Simulation summary

| Crystal | Symmetry | Theory | Volume of the unit cell [Å³] | Number of formula units Z |
|---|---|---|---|---|
| NdNiAl3 | Pm-3m | PBE | 272.9 | 3 |